Simulation summary

C4Cl3CoO4Si [R3, rhombohedral]
functional: HSE06+D3
unit cell volume (hexagonal axes, 39 atoms): 779.4 Å³

LaP2 [Cc, monoclinic]
functional: r2SCANh
cell volume: 1114 Å³
number of formula units Z: 16